Crystal & Space group & Case & Theory & Result \\
\hline
Na$_2$Zn$_2$AsP & P-4m2, #115 & - & r2SCAN meta-GGA & elastic stiffness constant C$_{33}$ 105.3 GPa; elastic stiffness constant C$_{44}$ 4.12 GPa; Voigt-Reuss-Hill Poisson ratio ν$_{VRH}$ 0.380; polycrystalline longitudinal sound velocity 4.205 km/s; transverse elastic wave velocity in the polycrystal 1.853 km/s; Debye characteristic temperature from elastic data 231.2 K \\
Ga27As26N & P1 & interstitial As & HSE06 hybrid DFT & transition level ε(0/+) measured from the VBM 0.08 eV; transition level ε(0/+) measured down from the CBM 0.99 eV \\